Simulation summary

1. C11H9AgClN3S (P-1): r2SCAN+rVV10 electron effective mass at 12° from [10−1] 3.3 m_0, electron effective mass at 28° from [1−11] 18 m_0, me* at 26° from the (010) plane normal 29 m_0
2. La3Ni2Sn7 (Cmmm), -1.6% uniaxial strain along [010]: r²SCAN a-axis lattice constant 4.639 Å, unit-cell parameter b 27.33 Å, lattice parameter c 4.654 Å, ρ 7.681 g cm⁻³, average nearest-neighbor distance 2.791 Å, shortest La nearest-neighbour distance 3.286 Å
3. Li2CdSiO4 (Pmn21), at 600 K: r²SCAN lattice thermal conductivity along the a axis 4.2 W/mK, κph ∥ b 2.1 W/mK, κL along c 3.2 W/mK
4. ScInO2 (P63/mmc): SCAN (remark: doubtful: it includes the strain energy of another functional's geometry) ΔEf -2.61 eV per atom
5. NaNp2F9 (Pnma): HSE calculated band-gap energy 3.73 eV
6. KAsF6 (potassium hexafluoroarsenate) (R-3): r²SCAN energy above the convex hull 0.0 meV/atom, E_coh 3.77 eV per atom, ρ 3.43 g cm⁻³
7. Cs2W3O9(TeO3) (P63): HSEsol calculated smallest valence-to-conduction band separation at the same k-point 4.07 eV
8. TaNb6Mo2 (C2/m): r²SCAN Ta 5d partial density of states at the Fermi level per eV per Ta atom 0.81, Nb 4d partial density of states at the Fermi level per eV per Nb atom 0.96, Mo 4d partial density of states at the Fermi level per eV per Mo atom 0.65
9. Ag2PbZrF8 (Pmmm): r²SCAN electron effective mass for density of states calculations 1.6 m_0, conduction band effective density of states Nc at 300 K 5.2e+19 per cm³, E_CB2 − E_CB1 0.30 eV, hole effective mass 19 m_0, valence-band density-of-states effective mass 19 m_0, effective valence band density of states (300 K) 2.1e+21 per cm³
10. Cu8Sn (I4/mmm): r²SCAN ε″ (interband, 3 eV) 8.8, ε″ (interband, 5 eV) 6.8
11. Cr5Rh (P4/mmm), Mn_{Cr} (13-fold site), 1 in 20: r2SCAN+rVV10 (remark: doubtful) near-Fermi-level density of states (DOS, window half-width ≈ 0.4 eV) 0.596 states/eV per atom, spin polarisation near the Fermi level 73.85 %, total spin moment per cell 13.82 μB, maximum local spin moment 3.765 μB
12. hexagonal Zr(10-10)/D8m W5Si3(100) junction: r2SCAN+rVV10 interface separation energy 3.57 J/m2, smallest cross-interface atomic separation 2.57 Å, work function difference (film minus the substrate) -0.75 eV
13. Tl4O3 (P21/m): HSE06 with spin–orbit coupling intrinsic σ/τ at 600 K 6.1e-05 ×10¹⁸ per Ω m s, intrinsic σ/τ at 900 K 0.0058 ×10¹⁸ per Ω m s
14. MnGa2WO8 (Cmmm), at 600 K: r2SCAN+U upper cut-off frequency enclosing 50% of the integrated spectral thermal conductivity κ(ω) 107 cm-1, upper cut-off frequency enclosing 90% of the integrated spectral thermal conductivity κ(ω) 388 cm-1
15. InGa2N3 (Cmc21), Si on Ga's site, in equilibrium with the phases into which the crystal would decompose: r2SCAN with HSE06 band edges (remark: further charges may be stable) defect formation energy of the +1 charge state for EF at the valence band edge -1.81 eV, defect formation energy of the 0 charge state for EF at the valence band edge 0.34 eV
16. MnS2 (manganese disulfide), two-dimensional crystal: r2SCAN+rVV10 CBM depth below vacuum 5.44 eV
17. BaVP (P4/nmm): r2SCAN+rVV10 volume per atom 26.7 A^3/atom
18. K3Hg2Cl7 (I4/mmm): r2SCAN+rVV10 ΔEf -1.54 eV per atom
19. Zr2Fe3Co (R-3m): r²SCAN plasma energy ħω_p 3.74 eV, Fermi velocity vF (rms) 3.39 ×10⁵ m/s, λ × ρ0 12.4 ×10⁻¹⁶ Ω m², minimum unscreened plasma frequency 3.68 eV, Drude plasma energy (maximum over directions) 3.86 eV, resistivity × MFP along the best axis 11.7 ×10⁻¹⁶ Ω m²
20. LaAuIn6 (P4/mmm): r²SCAN La 5d partial density of states at the Fermi level per eV per La atom 0.39, La 4f partial density of states at the Fermi level per eV per La atom 0.20, Au 5d partial density of states at the Fermi level per eV per Au atom 0.038, In 5s partial density of states at the Fermi level per eV per In atom 0.060, In 5p partial density of states at the Fermi level per eV per In atom 0.17
21. CsNa2Cl3·2H2O (C2/c): r²SCAN phonon cutoff frequency 3586 cm-1, highest zone-center longitudinal optical phonon frequency 3585 cm-1, average phonon wavenumber 676 cm-1, Debye characteristic temperature from the first moment of the phonon spectrum 1297 K, largest phonon band gap 1775 cm-1, zero-point energy 125.7 meV/atom
22. RaSrMn2O6 (P63/mmc): r2SCAN with spin–orbit coupling orbital magnetic moment of manganese with spins along c -0.010 μB
23. dwornikite (NiSO4·H2O): r2SCAN+U and HSE06 high-frequency relative permittivity 2.72, ε_ionic 3.22, index of refraction (n) 1.65, optical birefringence 0.078, reflectivity below the band gap 0.060, electronic dipole polarizability 7.48 Å³ per formula unit
24. low quartz (silicon dioxide), (P_{Si} + F_{O}) complex: HSE (remark: F_O–P_Si(+2) may not be converged) binding energy of the complex for Fermi level at the valence band maximum (isolated defects minus complex) -0.92 eV
25. In2Al2N3P (Pmm2): r²SCAN ΔEf -0.54 eV per atom
26. Zr2RuPtBi2 (I-42d): r²SCAN energy above the convex hull 0.0 meV/atom, E_coh 5.38 eV per atom, ρ 11.08 g cm⁻³, formation energy per atom including spin-orbit coupling -0.670 eV per atom
27. monazite-type lanthanum arsenate (P21/c), (010) face, a half layer of O termination above O: r²SCAN change in distance of the outermost O atoms from the slab midplane on relaxation -0.16 Å
28. AgGaTe2 (silver gallium telluride) (R3m): r2SCAN+rVV10 mean Bader atomic volume of silver 24.5 Å³, mean Bader atomic volume of gallium 20.0 Å³, mean Bader atomic volume of tellurium 39.3 Å³
29. Rb3Na2UF9 (P-3m1): r2SCAN+U shifted to the HSE06 gap real part of the refractive index at 589 nm with the electric field perpendicular to c 1.45, index of refraction along c at a wavelength of 589 nm 1.47
30. PbLa3VO8 (Cmcm), at 300 K: r²SCAN lattice contribution to the thermal conductivity 2.3 W/mK, lattice thermal conductivity κ_pure of isotopically pure material 2.3 W/mK, lattice thermal conductivity of a polycrystal with 100 nm grains 1.9 W/mK, lattice thermal diffusivity 1.1 mm²/s, isochoric heat capacity Cv 2.11 MJ/(m³ K), anharmonic linewidth/frequency (heat-capacity-weighted, %) 2.7
31. BaGa4Sb2O12 (I4/m): r2SCAN with spin–orbit coupling spin-splitting energy ΔE (VB) 0.00 meV, α (VB spin splitting) 0.00 eV Å, spin-splitting energy ΔE (CB) 0.00 meV, k-linear conduction-band spin-splitting coefficient 0.00 eV Å
32. Ti2CdI4 (C2/m): SOGGA ΔEf -0.70 eV per atom